DFT results

DFT (r2SCAN) gives NdPmO$_{2}$S [P3m1, No. 156] a unit cell volume of 92.15 Å³ and a number of atoms in the cell of 5.
r2SCAN+U+rVV10 predicts that FeI$_{3}$Cl$_{4}$ [Imm2, No. 44] has a conventional cell volume of 581.0 Å³ and a number of formula units Z of 2.
DFT (r2SCAN) gives lutetium iron oxide (LuFe$_{2}$O$_{4}$) [R-3m, No. 166] a unit cell volume (hexagonal axes, Z = 3) of 253.5 Å³.
PET-OMat-S (machine-learned potential) gives rubidium mercury arsenide (RbHg$_{4}$As$_{3}$) [P4/mmm, No. 123] (remark: doubtful: it relaxed to a cell whose proportions differ from the given one's by over 8%) a volume of the conventional unit cell (Z = 1) of 222.2 Å³ and a volume per atom of 27.77 Å³.
hybrid DFT (HSE06) predicts that HfIrCoAl intermetallic [F-43m, No. 216] has a cell volume (16 atoms) of 240.0 Å³ and a volume per atom of 15.00 Å³.
DFT-LDA predicts that titanium ruthenium silicide (TiRuSi$_{2}$) [P4/mmm, No. 123] has a volume of the unit cell (4 atoms) of 52.35 Å³.
LDA+U gives pyrochroite H$_{2}$MnO$_{2}$ [P-3m1, No. 164] (remark: not the ground state) a unit cell volume of 40.49 Å³, a number of atoms in the cell of 5 and a volume per atom of 8.098 Å³.
DFT (r2SCAN) gives magnesium zinc selenide (MgZn$_{7}$Se$_{8}$) [F-43m, No. 216] a volume of the unit cell (64 atoms) of 1481 Å³.
DFT (r2SCAN) gives BaSr$_{2}$Al$_{6}$ intermetallic [P6/mmm, No. 191] a volume of the unit cell (9 atoms) of 265.1 Å³ and a volume per atom of 29.46 Å³.
r2SCAN+D3(BJ)-ATM predicts that Sr$_{5}$CaZn$_{4}$ intermetallic [P4/mmm, No. 123] has a unit cell volume of 323.3 Å³ and a number of formula units Z of 1.
r2SCAN+rVV10 gives ZnAlAsSe [R3m, No. 160] a unit-cell volume (hexagonal axes) of 270.4 Å³ and a number of formula units Z of 3.
r2SCAN+rVV10 predicts that SmCuS2 [P21/c] has a unit cell volume (Z = 4) of 305.0 Å³.
rev-vdW-DF2 gives V4SSeTe6 [P3m1] a cell volume of 282.5 Å³, a number of formula units Z of 1 and a volume per atom of 23.54 Å³.
HISS gives Cd$_{5}$SSe$_{3}$Te [I4mm, No. 107] a cell volume of 470.7 Å³ and a number of atoms in the cell of 20.
DFT (r2SCAN) predicts that Ag$_{4}$TeS$_{7}$ [Pm, No. 6] has a cell volume of 255.8 Å³ and a number of formula units Z of 1.
MACE-MPA-0 (machine-learned potential) predicts that In2AlAs3 [P3m1] has a unit cell volume of 329.8 Å³, a number of formula units Z of 2 and a volume per atom of 27.49 Å³.